{"formula": "Ta3Ni20B6", "sg": "Fm-3m, #225", "case": "selenium dissolved at low concentration", "xc": "r2SCAN meta-GGA", "remark": "it replaces Ta; with a chemical potential of -1.67 eV for the replaced atom", "solution energy relative to the elemental solute [eV]": 0.38}